DFT results

Within r²SCAN, tetragonal KCu2S2 (No. 139) is found to have a density of 4.00 g/cm³, an energy above competing phases of -15 meV/atom, a cohesive energy of 3.61 eV/atom and a states at Fermi level of 0.59 per eV per atom.